First-principles data

Compound & Symmetry & Method & Result \\
\hline
Y$_{4}$Ir$_{7}$Ga$_{6}$ & Im$\bar{3}$m & r2SCAN & field gradient Vzz (Y) 11.3 ×10²¹ V/m²; field gradient's asymmetry (Y) 0.00; field gradient Vzz (Ga) -0.80 ×10²¹ V/m²; field gradient's asymmetry (Ga) 0.00; quadrupole coupling size (Ga) 3.31 MHz; highest NQR line (Ga) 1.66 MHz \\
TiSb2 & I4/mcm & r2SCAN & rms displacement at 298 K (Ti, c) 0.074 Å; rms displacement at 298 K (Ti, perpendicular to c) 0.067 Å; rms displacement at 298 K (Sb, c) 0.094 Å; rms displacement at 298 K (Sb, perpendicular to c) 0.071 Å \\
SiN & Pbca & r2SCAN & volume 11.8 Å³ per atom \\
Ca$_{3}$HfRh$_{8}$ & P3m1 & HSE06 & density of states within about 0.4 eV of the Fermi level 0.528 states/eV per atom \\